[r2SCAN] Cu2GaSe2S [Cc]: copper 3d density of states at the Fermi energy per eV per copper atom = 0.61, gallium 4s density of states at the Fermi energy per eV per gallium atom = 0.009, gallium 4p density of states at the Fermi energy per eV per gallium atom = 0.044, selenium 4p density of states at the Fermi energy per eV per selenium atom = 0.55, sulfur 3p density of states at the Fermi energy per eV per sulfur atom = 0.52
[HSE06] lanthanum-oxygen glass (40 at.% La and 60 at.% O), Ce-on-La substitution (remark: this method failed its lab check; a learned potential made the glass; the carrier often lies away from the defect): σ of ε(0/-1) − E_VBM over sites = 0.19 eV
[r2SCAN] Y₃Pd₇Ge₄ [C2/m]: shortest Pd–Ge distance = 2.51 Å, shortest Y–Ge distance = 2.99 Å
[r2SCAN] Sc8Se [P-62m], (0001) surface, ending in 5 Sc over Sc3Se: electron work function = 3.1 eV